r2SCAN gives S_i in SrPr4Sn15 in P4/mmm (remark: with one Sn atom pushed out of its site) a relaxation volume of one S interstitial of 54.7 Å3.

r2SCAN gives Zr6CO2N3 in C2/m a plasma frequency of 4.88 eV, a √⟨v_F²⟩ of 5.63 ×10⁵ m/s, a resistivity–mean free path product (ρλ) of 12.6 ×10⁻¹⁶ Ω m², an ωp,min of 4.39 eV, a ħω_p (max) of 5.53 eV and a ρ × λ (best axis) of 10.3 ×10⁻¹⁶ Ω m².

r2SCAN+rVV10 with HSE06 band edges gives Zr on Pa's site in K3PaSn2S6 in C2/m (in the growth that favours it most) a defect formation energy at mid-gap of -0.09 eV.

r2SCAN with HSE06 band edges gives V_F in BaGeOF4 in Pbcm (site 8e at 0.32 0.58 0.52) (remark: further charges may be stable) a zero-phonon line (ZPL) for hole capture at q = -1 of 3.95 eV, a relaxation energy for hole capture in charge state -1 of 2.10 eV, an average phonon energy for hole capture in charge state -1 of 47 meV, a HR factor S, lower limit (h⁺ capture, charge state -1) of 45.1, a classical activation barrier to radiationless hole capture at a centre of charge -1 of 0.41 eV and an emission maximum assuming radiative hole capture by a center of charge -1 of 1.85 eV.

r2SCAN and r2SCAN+rVV10 gives BaCa2Bi2 in P-3m1 a static dielectric constant of 13.2.

r2SCAN shifted to the HSE06 gap predicts that ordered Hf0.5Zr0.5PdSn in Pm has a long-wavelength refractive index of 4.21, an ε_inf of 17.7, an index of refraction n for 589 nm light of 4.77, a static electronic birefringence of 0.001, an optical anisotropy Δn (589 nm) of 0.057 and a lowest photon energy with direct absorption coefficient α_dir ≥ 1 μm⁻¹ of 1.48 eV.

PBEsol with the coupling to phonons predicts that Ba2Ir5B4 in Fmmm has a linear specific heat coefficient of 16.24 mJ/(mol K²).

r2SCAN gives YZrRh2 in P4/mmm a CIELAB lightness of 71, a colour parameter a* of 4, a CIELAB b* of 6 and a chroma C* of 7.

HSE06+BSE predicts that MgSnO2 in I4mm has a RI at 589 nm (incl. excitons) of 2.340.

r2SCAN gives Mo12Ga2AlSi in Pmmm a volume-normalised absorption cross-section of a small spherical particle in water over 400–700 nm of 8.9 μm²/μm³ and a volume-normalised absorption cross-section of a small spherical particle in water over 700–1350 nm of 3.4 μm²/μm³.

r2SCAN predicts that ScNi2Zn in I4/mmm has a ρλ along the worst axis of 7.27 ×10⁻¹⁶ Ω m².

r2SCAN predicts that GaVO4 in Pnc2 has a band center of the strongest IR absorption of 475 cm⁻¹, an integrated molar absorption coefficient of the strongest IR band of 1573 km/mol, a total IR intensity of 8700 km/mol and a wavenumber of the highest-lying longitudinal polar phonon of 873 cm⁻¹.